r2SCAN predicts that Mg$_4$Sc$_3$S$_8$ in C2/m has a stiffness matrix element C$_{46}$ of -0.1 GPa. HSE06 predicts that TiNbCu$_2$ in P4/mmm (using the TiNbZn$_2$ cell parameters) has a theoretical bandgap of 0.00 eV. r2SCAN+rVV10 with HSE06 band edges gives BP (110) (F-43m) with a FePd (100) (P4/mmm) overlayer (remark: this method failed a lab check: a barrier's change between two metals on one substrate) an n-type SBH of 1.17 eV and a p-type SBH of 0.782 eV. r2SCAN predicts that Hf$_6$ZnSn$_2$ in P-62m has a mean Bader charge on hafnium atoms of 0.93 e, a mean Bader charge on zinc atoms of -1.93 e and a mean Bader charge on tin atoms of -1.81 e. r2SCAN+rVV10 gives Ho$_4$Sb$_3$ in I-43d a DOS at E$_F$ with SOC of 0.92 per eV per atom. r2SCAN gives Ta$_2$BeCo$_3$ in R-3m (remark: without LO-TO splitting) an ω$_{max}$(Γ) of 563 cm^-1. r2SCAN predicts that CaIr$_2$Si$_2$ in P4/nmm has a main component V$_{zz}$ of the EFG tensor at Ca of 1.17 ×10²¹ V/m², a quadrupole asymmetry parameter for calcium of 0.00, an abs(C$_Q$) for Ca of 1.16 MHz and a highest nuclear quadrupole resonance frequency of calcium of 0.248 MHz. r2SCAN gives Sc4Fe4Ge7 in I4/mmm a magnetic moment of 0.00 μB per atom. r2SCAN gives YCo$_2$Si in Pnma a magnetic moment of 0.00 μB per atom. r2SCAN + spin-orbit coupling gives conduction electrons in GeAs$_4$Te$_7$ in P-3m1 (remark: The undoped crystal's own electrons and holes change the coefficient by 10 μV/K or more up to 10¹⁸ per cm³ at 300 K, up to 10¹⁹ at 600 K and up to 10²⁰ at 900 K, and the second set's often at heavier doping and lower temperature too. Those values, of which some even have their sign reversed, hang on the gap, and on giving electrons and holes the same relaxation time. r2SCAN usually makes a gap too narrow) a Seebeck coefficient at 600 K and a carrier concentration of 1e+20 cm⁻³ of -173 uV/K. r2SCAN with HSE06 band edges gives an Al substitutional on Mg in MgTa$_2$O$_6$ in P4$_2$/mnm (remark: further charges may be stable) a 0–0 transition energy for hole capture starting from charge state 0 of 3.82 eV, a lattice relaxation energy for hole capture by the 0 charge state of 1.10 eV, an average phonon energy for hole capture in charge state 0 of 71 meV, a lower bound on the Huang–Rhys factor S for hole capture in charge state 0 of 15.5, a classical NMP hole-capture barrier (initial charge state 0) of 1.68 eV and a free-to-bound emission peak (radiative hole capture, initial q = 0) of 2.72 eV. LDA gives PbSiGe$_2$ in C2/m (remark: without LO-TO splitting) an ω$_{max}$(Γ) of 381 cm^-1. r2SCAN predicts that K2Na4Ge2O7 in P21 has an average volume per atom of 15.1 Å³ per atom. PET-OMAD-S (machine-learned potential) predicts that ordered KAl$_{0.5}$Ga$_{0.5}$S$_2$ in C2 has a formation energy of -1.16 eV per atom. r2SCAN+rVV10 predicts that C12H19Cl3O2 in P21 has a formation energy of -0.27 eV per atom. r2SCAN gives wurtzite LaN a Kurtz–Perry effective second-harmonic generation coefficient d$_{KP}$ of 16.9 pm/V, a largest second-harmonic generation d coefficient for all-parallel polarisations of 34.7 pm/V and a Miller coefficient of 0.099 pm/V. r2SCAN predicts that SrAg$_2$SnO$_4$ in C2/m has a formation energy of -1.53 eV per atom. HSE06 + spin-orbit coupling gives conduction electrons in ordered Ga$_{0.25}$Al$_{0.75}$P in P-43m a Seebeck coefficient at 900 K and a carrier concentration of 1e+18 cm⁻³ of -640 uV/K, a Seebeck coefficient at 900 K and a carrier concentration of 1e+19 cm⁻³ of -442 uV/K, a Seebeck coefficient at 900 K and a carrier concentration of 1e+20 cm⁻³ of -250 uV/K and a Seebeck coefficient at 900 K and a carrier concentration of 1e+21 cm⁻³ of -101 uV/K. CAM-B3LYP predicts that RbKAuAs in P2$_1$/m has a theoretical lowest direct bandgap of 3.938 eV. r2SCAN gives Sc6Pt5In in Cmmm an average volume per atom of 18.4 Å³ per atom. r2SCAN+rVV10 gives VO(PO$_4$) in P4/nmm a theoretical energy band gap of an isolated layer of 1.98 eV and a theoretical lowest single-layer direct bandgap of 2.22 eV. r2SCAN predicts that Hf$_2$NbSn in Cmcm has a θ$_D$ from the mean sound velocity of 264.0 K. r2SCAN predicts that ordered Cd$_{0.5}$Zn$_{0.5}$S in Pmc2$_1$ has a P$_s$ of 58.2 μC/cm2, an upper limit of the energy barrier to polarisation reversal of 146 meV/atom, an upper bound to the double-well depth of the polar distortion of 146 meV/atom, an ideal polarisation reversal field (upper limit) of 30.9 MV/cm and an energy difference ΔE (non-polar reference minus polar structure) of 146 meV/atom. r2SCAN predicts that Cd5OS4 in I-4m2 has a mean Cd Bader volume of 19.8 Å3, a mean O Bader volume of 15.8 Å3 and a mean S Bader volume of 29.2 Å3.